Calculated properties

| Crystal | Symmetry | Method | Result |
|---|---|---|---|
| AmBrO | P4/nmm | r²SCAN | unit-cell volume 131.5 Å³; number of formula units Z 2 |
| μ-Co7Nb6 | - | GGA-PBEsol | unit-cell volume (hexagonal axes) 516.0 Å³; number of formula units Z 3 |
| HfMo4Se9Te | P3m1 | BEEF-vdW | unit-cell volume (Z = 1) 343.1 Å³ |
| FeRbS2 | C2/c | MACE-MPA-0 (machine-learned potential) | unit-cell volume (16 atoms) 399.5 Å³ |
| Cr4MoN5 | P-6m2 | GGA-PBEsol | unit-cell volume 82.58 Å³; number of atoms in the cell 10 |
| As5B4In | R3m | r²SCAN | unit-cell volume (hexagonal axes) 501.7 Å³; number of formula units Z 3 |
| GaAlBiSb | Cc | HISS | unit-cell volume 480.0 Å³; number of atoms in the cell 16 |
| LiGaO2 | Pna21 | GGA-PBE | unit-cell volume 179.0 Å³; number of formula units Z 4; volume per atom 11.19 Å³ |
| CaK2O4Pb | P2/m | r²SCAN | unit-cell volume 125.8 Å³; number of atoms in the cell 8; volume per atom 15.73 Å³ |
| elpasolite K2LiScF6 | Fm-3m | r²SCAN | unit-cell volume (40 atoms) 532.9 Å³ |
| CoTiV | P4/nmm | r²SCAN | unit-cell volume 81.06 Å³; number of formula units Z 2 |
| Hf4SSe7 | Cm | rVV10 | unit-cell volume 618.0 Å³; number of formula units Z 2 |
| Cu2NbNdO8Ra2 | P4/mmm | r²SCAN | unit-cell volume (14 atoms) 195.2 Å³; volume per atom 13.94 Å³ |
| B4Ni3Rh3Sc2 | Cmmm | HISS | unit-cell volume 271.9 Å³; number of atoms in the cell 24 |
| AlCoSe3 | R3m | r2SCAN+rVV10 | unit-cell volume (hexagonal axes, Z = 3) 310.8 Å³ |
| AuCu3InSb | R3m | GGA-PBEsol | unit-cell volume (hexagonal axes, 18 atoms) 294.7 Å³; volume per atom 16.37 Å³ |
| GaIrO4 | Cmmm | GGA-PBEsol | unit-cell volume (Z = 2) 124.6 Å³ |
| rhombohedral GeSe | R3m | PET-OMAD-S (machine-learned potential) | unit-cell volume (hexagonal axes) 132.0 Å³; number of formula units Z 3; volume per atom 22.00 Å³ |
| Ni2P2SrY | P63/mmc | r²SCAN | unit-cell volume (Z = 2) 219.5 Å³; volume per atom 18.29 Å³ |
| In8Te3Se3S2 | P3m1 | PBE+D3(BJ) | unit-cell volume 492.5 Å³; number of formula units Z 1 |
| B20 NiSi | P213 | CHGNet 0.3.0 (machine-learned potential) | unit-cell volume (8 atoms) 91.88 Å³; volume per atom 11.49 Å³ |
| Ag4Au4Sn | Imm2 | r²SCAN | unit-cell volume 324.5 Å³; number of formula units Z 2 |
| Ga2SbAs | F-43m | PET-MAD-S 1.6 (machine-learned potential) | unit-cell volume 1655 Å³; number of formula units Z 16 |
| Ba2MnOS5U | I4mm | SOGGA | unit-cell volume 440.0 Å³; number of atoms in the cell 20 |